formula  symmetry  method  result
Sc2IrPtIn4  Amm2  r2SCAN meta-GGA  reflectivity at 450 nm 53 %; reflectivity at 550 nm 55 %; reflectivity at 633 nm 57 %; reflectivity at 650 nm 57 %
C9H12BrN3O4S  P-1  r²SCAN+rVV10 shifted to the HSE06 gap  energy at which direct absorption first reaches 1 per micrometre 3.58 eV; computed E_onset − Eg 0.06 eV; energy at which direct absorption first reaches 10 per micrometre 3.58 eV; α at 589 nm (direct transitions only) 0.00 per μm; photovoltaic efficiency limit of a 0.5 μm film from direct optical transitions 0.9 %
Ca2Co3Ge5  C2/c  r2SCAN meta-GGA  net magnetic moment μ 0.00 μ_B/atom
Sc2NbNi9  P4/mmm  r2SCAN meta-GGA  G-modulus 89.1 GPa; Young's modulus 230 GPa; Poisson's ratio 0.29; theoretical density 8.04 g/cm³; modulus of hydrostatic compression 181 GPa; universal anisotropy factor AU 0.42